Compound & Symmetry & Theory & Unit cell volume (hexagonal axes, 30 atoms) [Å³] & Volume per atom [Å³] \\
\hline
C3 Ga2 Ta5 & R-3m & DFT (PBEsol) & 401.1 & 13.37 \\